Calculated properties

* monoclinic Ca1 S4 Ta1 Tl1 (P21/m, no. 11): r²SCAN+rVV10 Vzz at the Ta nucleus -11.5 ×10²¹ V/m², Ta quadrupolar asymmetry parameter ηQ 0.55, Ta quadrupolar coupling constant CQ (absolute value) 884 MHz, highest zero-field quadrupole resonance frequency of the Ta nuclei 183 MHz
* tetragonal Ge2 Ni9 Pt1 (P4/mmm, no. 123): DFT (r2SCAN) Vzz at the Ge nucleus -0.51 ×10²¹ V/m², Ge quadrupolar asymmetry parameter ηQ 0.00, Ge quadrupolar coupling constant CQ (absolute value) 2.40 MHz, highest zero-field quadrupole resonance frequency of the Ge nuclei 0.401 MHz
* monoclinic Hf1 P4 Y1 Zr2 (P2/m, no. 10): DFT (r2SCAN) Vzz at the Y nucleus -0.51 ×10²¹ V/m², Y quadrupolar asymmetry parameter ηQ 0.32, Vzz at the Hf nucleus -3.55 ×10²¹ V/m², Hf quadrupolar asymmetry parameter ηQ 0.37, Hf quadrupolar coupling constant CQ (absolute value) 289 MHz, highest zero-field quadrupole resonance frequency of the Hf nuclei 61.1 MHz
* monoclinic Br7 S1 Ta3 (Cm, no. 8): r²SCAN+rVV10 Vzz at the S nucleus -1.47 ×10²¹ V/m², S quadrupolar asymmetry parameter ηQ 0.02, S quadrupolar coupling constant CQ (absolute value) 2.47 MHz, highest zero-field quadrupole resonance frequency of the S nuclei 1.24 MHz